Computed values

Ag4ZnF7 (C2/m) was studied in r2SCAN meta-GGA, where its conventional cell volume equals 320.4 Å³ and its number of atoms in the cell equals 24. Within r2SCAN meta-GGA, Y2In3 (P4/mbm, no. 127) is found to have a conventional cell volume (10 atoms) of 265.8 Å³ and a volume per atom of 26.58 Å³. Within r²SCAN+rVV10, TlInCl6 (R-3) is found to have a conventional cell volume (hexagonal axes) of 596.9 Å³ and a number of atoms in the cell of 24. phosphorus(III) iodide (R-3, no. 148) was studied in r²SCAN+D3(BJ) (remark: doubtful), where its conventional cell volume (hexagonal axes, 24 atoms) equals 950.3 Å³. Within r2SCAN meta-GGA, gadolinium sesquioxide (P6_3mc, no. 186) is found to have a conventional cell volume of 286.2 Å³ and a number of atoms in the cell of 20. Within DFT-LDA, HfTiSi2 (Cmmm) is found to have a conventional cell volume (8 atoms) of 122.1 Å³. Cu2BeSiS4 (I-42m, no. 121) was studied in r²SCAN+rVV10, where its conventional cell volume equals 263.0 Å³ and its number of atoms in the cell equals 16. Ba5Mg4Zn4 (I4/m, no. 87) was studied in r2SCAN meta-GGA, where its conventional cell volume (26 atoms) equals 845.0 Å³. Sr3Cu2In9 (Immm, no. 71) was studied in r2SCAN meta-GGA, where its conventional cell volume (28 atoms) equals 717.9 Å³ and its volume per atom equals 25.64 Å³. arsenic (Pm-3m, no. 221) was studied in DFT-LDA, where its conventional cell volume equals 19.11 Å³, its number of atoms in the cell equals 1 and its volume per atom equals 19.11 Å³. LiSrAsO4 (P6_1, no. 169) was studied in r2SCAN meta-GGA, where its conventional cell volume (42 atoms) equals 572.5 Å³. Within r2SCAN meta-GGA, ordered Ba1.5Sr0.5BeO3 (P-3m1, no. 164) is found to have a conventional cell volume of 208.1 Å³ and a number of atoms in the cell of 12. Within PBEsol+D3, xenon (P6_3/mmc, no. 194) is found to have a conventional cell volume (2 atoms) of 107.1 Å³. CsCl-type ScZn was studied in r2SCAN meta-GGA, where its conventional cell volume equals 36.94 Å³, its number of formula units Z equals 1 and its volume per atom equals 18.47 Å³. Within DFT (PBE), rock-salt lutetium monosulfide (Fm-3m, no. 225) is found to have a conventional cell volume of 156.0 Å³ and a number of atoms in the cell of 8. Within MACE-MPA-0 (machine-learned potential), ordered Ta0.5Nb0.5MoC (P3m1, no. 156) is found to have a conventional cell volume of 78.19 Å³, a number of atoms in the cell of 6 and a volume per atom of 13.03 Å³. magnesium dibromide (R-3m, no. 166) was studied in PET-MAD-S 1.6+D3(BJ) (machine-learned potential), where its conventional cell volume (hexagonal axes, Z = 3) equals 238.2 Å³ and its volume per atom equals 26.47 Å³. Zn7CrTa16O48 (Cmmm) was studied in r²SCANh, where its conventional cell volume equals 1642 Å³ and its number of formula units Z equals 2. PdGa3Sn (P2_1/m, no. 11) was studied in r2SCAN meta-GGA, where its conventional cell volume equals 186.1 Å³ and its number of formula units Z equals 2. disilicon dinitride oxide (Imm2, no. 44) was studied in DFT (PBEsol), where its conventional cell volume (10 atoms) equals 121.0 Å³. PdS2 (Pnnm) was studied in DFT (PBEsol), where its conventional cell volume (Z = 2) equals 103.1 Å³ and its volume per atom equals 17.19 Å³. Tb5Ni2Tl (I4/mcm, no. 140) was studied in r2SCAN meta-GGA, where its conventional cell volume (32 atoms) equals 787.2 Å³. Within DFT-LDA, WNiCu2 (P4mm, no. 99) is found to have a conventional cell volume of 47.62 Å³ and a number of formula units Z of 1. Within MACE-MPA-0 (machine-learned potential), lithium rhenate(VII) (I-4, no. 82) (remark: doubtful) is found to have a conventional cell volume (12 atoms) of 318.8 Å³.